Computed values

We ran HSE06 on Ra2AcOsO6 (space group Fm-3m) and found that its calculated least direct gap is 2.31 eV.
We ran r2SCAN+rVV10 on Cs2LiHfSb2 (space group Ibam) and found that its quadrupole coupling size (Li) is 0.081 MHz, its highest NQR line (Li) is 0.045 MHz, its field gradient Vzz (Hf) is -20.6 ×10²¹ V/m², its field gradient's asymmetry (Hf) is 0.48, its quadrupole coupling size (Hf) is 1675 MHz and its highest NQR line (Hf) is 350 MHz.
When MgTiCuPt (space group F-43m) is calculated with r²SCAN, the density of states within about 0.2 eV of the Fermi level is 0.737 states/eV per atom, the mean Fermi velocity is 3.433 10⁵ m/s, the Drude plasma energy (mean over directions) is 4.097 eV and the resistivity times mean free path, ρλ (mean over directions) is 10.77 10⁻¹⁶ Ω m².
We ran r²SCAN on Na5Tb4Si4O16F (space group I-4) (300 K) and found that its cubic forces at classical thermal displacements percent of harmonic is 14, its four phonon percent of heat carrying phonons scattering is 17 and its tunnelling percent of conductivity is 31.
We ran r2SCAN+U + spin-orbit coupling on electrons in Mg2Mo3O8 (space group P63mc) (remark: The electrons are so heavy that they may hop rather than move in bands, which the calculation assumes) and found that its highest power factor over relaxation time (300 K) is 13 ×10¹⁰ W/(m K² s), its highest power factor over relaxation time (600 K) is 10 ×10¹⁰ W/(m K² s) and its highest power factor over relaxation time (900 K) is 8.8 ×10¹⁰ W/(m K² s).
When BaAu2Sn2 (space group I4/mmm) is calculated with r²SCAN, the absorption of a small sphere in water (400 to 700 nm) is 24 μm²/μm³ and the absorption of a small sphere in water (700 to 1350 nm) is 4.7 μm²/μm³.
We ran PBEsol on Pb substituting for Sb in Ti2Ni9Sb (space group P4/mmm) (1 in 4) and found that its substitution energy is 1.10 eV.
We ran r²SCAN on BaCo2NbN3 (space group Cm) and found that its largest atomic moment is 2.00 μB, its magnetisation is 0.18 T, its size of the spin polarisation at Fermi level is 57 % and its lead of parallel spins over the best other order is -13 meV per magnetic atom.
When Ba3HoRu2O9 (space group P63/mmc) is calculated with r2SCAN and HSE06, the static dielectric constant is 23.9.
We ran r2SCAN+rVV10 on Na2LiInBr4 (space group Cmcm) and found that its nearest neighbours (Li–Br) is 2.46 Å, its nearest neighbours (Na–Br) is 2.89 Å and its nearest neighbours (In–Br) is 3.33 Å.
We ran r²SCAN on La2Pt4InCd3 (space group P-4m2) and found that its formation energy is -0.68 eV/atom.
We ran r2SCAN+U on a neutral W vacancy in Hf3W2(PO4)6 (space group R3) (W-rich) and found that its formation energy is -0.72 eV.
When YScCS (space group R3m) is calculated with r²SCAN, the electrons per atom (filled shells, Y 4d) is 1.9, the electrons per atom (filled shells, Sc 3d) is 1.6, the electrons per atom (filled shells, C 2p) is 3.5, the band centre from the Fermi level (filled shells, C 2p) is -1.24 eV, the electrons per atom (filled shells, S 3p) is 4.8 and the band centre from the Fermi level (filled shells, S 3p) is -3.74 eV.
When La9B3C6Br5 (space group Pmmn) is calculated with r²SCAN, the mean Bader charge (La) is 1.57 e, the mean Bader charge (B) is 1.21 e, the mean Bader charge (C) is -2.27 e and the mean Bader charge (Br) is -0.82 e.
When a neutral Te-on-Se antisite (Te(Se)) in Cd3Se2Te (space group I-4m2) (relative to the pure elements, supercell of 30 atoms) is calculated with r²SCAN, the formation energy is 0.42 eV.
We ran r²SCAN on Ti5N2 (space group C2/c) and found that its magnetic moment is 0.00 μB/atom.
We ran r2SCAN+rVV10 on C16H24AgKN4O12 (space group I4/m) and found that its energy above hull is 162 meV/atom, its cohesive energy is 4.66 eV/atom and its density is 1.93 g/cm³.
When Ra3Tc2O9 (space group R-3m) is calculated with r²SCAN, the mean field temperature is 399 K, the Curie Weiss temperature is 399 K and the magnon bandwidth is 417 meV.
We ran r²SCAN on SrAu6Si (space group R-3m) and found that its calculated band gap is 0.00 eV.
We ran r²SCAN on Na2Bi5AuO11 (space group P4/mbm) and found that its electrons per atom (filled shells, O 2p) is 5.0 and its band centre from the valence band top (filled shells, O 2p) is -2.79 eV.
When ZrS2 on WSe2 is calculated with r2SCAN+rVV10 with HSE06 band edges, the electron barrier from the lower sheet into the upper is -1.42 eV.
We ran r²SCAN on Zr3CoNiAuAl3 (space group P-6) and found that its bulk modulus is 141 GPa.
When HfNi4 (space group P4/mmm) is calculated with r²SCAN, the nearest neighbours (Ni–Ni) is 2.45 Å and the nearest neighbours (Hf–Ni) is 2.59 Å.
When Ba2PdAl7 (space group P-4m2) is calculated with r²SCAN, the volume is 23.1 Å³/atom.